| compound | symmetry | functional | result |
|---|---|---|---|
| Y6ScInN8 | C2/m | PET-OMat-S (machine-learned potential) | cell volume V 451.5 Å³; number of atoms in the cell 32 |
| La2Ti2O5Se | P4/mmm, tetragonal | PBEsol | cell volume V 140.8 Å³; number of formula units Z 1 |
| VWRhNi intermetallic | Pmmm, orthorhombic | LDA | cell volume V 50.94 Å³; number of formula units Z 1; volume per atom 12.73 Å³ |
| BaCaPI | R3m, rhombohedral | AM05 | cell volume V (hexagonal axes, Z = 3) 405.8 Å³ |
| MoReS2Se2 | P3m1, trigonal | PBE+D3(BJ) | cell volume V (Z = 2) 217.3 Å³ |
| LiBaH3 | Pm-3m | r²SCAN | cell volume V (5 atoms) 63.95 Å³ |
| C4H10TeS2Br4 | P1, triclinic | r2SCAN+rVV10 | cell volume V 329.5 Å³; number of formula units Z 1 |
| caesium zinc phosphate | P-3, trigonal | r²SCAN | cell volume V 232.4 Å³; number of formula units Z 2 |
| stannite-type CZGS | - | LDA | cell volume V 283.5 Å³; number of formula units Z 2; volume per atom 17.72 Å³ |
| C10H13NO5 | P-1, triclinic | r2SCAN+rVV10 | cell volume V 498.2 Å³; number of formula units Z 2 |
| bcc antimony | - | r²SCAN | cell volume V (2 atoms) 53.71 Å³ |
| aluminium telluride | Cc, monoclinic | PET-OMat-S+D3(BJ) (machine-learned potential) | cell volume V (20 atoms) 620.5 Å³ |